DFT results

r²SCAN gives AgCu3Se3 (space group R-3) a field gradient Vzz (Ag) of -0.58 ×10²¹ V/m², a field gradient's asymmetry (Ag) of 0.00, a field gradient Vzz (Cu) of -1.16 ×10²¹ V/m², a field gradient's asymmetry (Cu) of 0.73, a quadrupole coupling size (Cu) of 6.17 MHz and a highest NQR line (Cu) of 3.35 MHz.
r²SCAN gives Ca3Cu4Zn2 (space group C2/m) a states at the Fermi level of 0.48 per eV per atom.
r2SCAN+rVV10 with HSE06 band edges gives the orthorhombic CsCuO(110)/hexagonal perovskite Ba5Nb4O15(0001) heterojunction a valence offset (film less substrate) of 2.11 eV and a conduction offset (film less substrate) of 0.199 eV.
HSE06 + SOC gives hole-type charge carriers in Cu6TaNbS8 (space group P-4m2) a Seebeck coefficient at 900 K (doping 1e+18 per cm³) of 741 μV/K, a Seebeck coefficient at 900 K (doping 1e+19 per cm³) of 543 μV/K, a Seebeck coefficient at 900 K (doping 1e+20 per cm³) of 346 μV/K and a Seebeck coefficient at 900 K (doping 1e+21 per cm³) of 158 μV/K.
r2SCAN+D3(BJ) gives VNO2Cl6 (space group Cmmm) (remark: doubtful) a hole mass (harmonic mean over directions) of 2.426 m_e.
r²SCAN gives LaIrAs (space group I41md) (+2% biaxial strain in the (100) plane, other dimensions held) a density of states within about 0.2 eV of the Fermi level of 0.538 states/eV per atom, an energy relative to the unstrained cell of 15.30 meV/atom and a mean in-plane stress, positive in tension of 5.295 GPa.
r2SCAN+rVV10 gives Cs2CaCe2S6 (space group C2/m) an energy above hull of 32 meV/atom, a cohesive energy of 4.81 eV/atom and a density of 3.66 g/cm³.
r²SCAN predicts that Tl6MoO12 (space group R-3) has a nearest neighbours (Mo–O) of 1.92 Å and a nearest neighbours (Tl–O) of 2.12 Å.
r2SCAN+rVV10 with HSE06 band edges gives a Zr self-interstitial (Zr(i)) in ZrMo2O8 (space group C2/m) a zero phonon line (hole capture at charge +3) of 2.88 eV, a relaxation energy (hole capture at charge +3) of 1.55 eV, an emission peak if radiative (hole capture at charge +3) of 1.33 eV and an emission width at 300 K (hole capture at charge +3) of 0.76 eV.
r2SCAN and r2SCAN+rVV10 gives Sr2SeS (space group R-3m) a static dielectric constant of 10.2.
PET-OMat-S (machine-learned potential) predicts that CoPd3 (space group I4/mmm) has a formation energy of 0.03 eV per atom.
r2SCAN+U predicts that Fe3B7O14 (space group Cc) (remark: without LO-TO splitting) has a highest zone-center phonon of 1403 cm⁻¹.
PBEsol predicts that Sc2Cd (space group Cmcm) has a density of states within about 0.2 eV of the Fermi level of 1.198 states/eV per atom, a shear modulus (Hill average) of 31.07 GPa, a Young's modulus (Hill average) of 80.58 GPa, a Poisson's ratio (Hill average) of 0.297, a longitudinal speed of sound in a polycrystal of 4.587 km/s and a transverse speed of sound in a polycrystal of 2.466 km/s.
r²SCAN gives Ba2Mg2SnSi (space group P4mm) an interband ε2 (3 eV) of 16 and an interband ε2 (5 eV) of 4.7.
r2SCAN+rVV10 gives tetragonal niobium arsenide (001) on fcc gold(100), fit 4 a shortest distance across of 2.61 Å.
r²SCAN predicts that InMo2N3 (space group P-3m1) has a density of 8.19 g/cm³, a cohesive energy of 5.08 eV/atom and a states at Fermi level of 0.185 per eV per atom.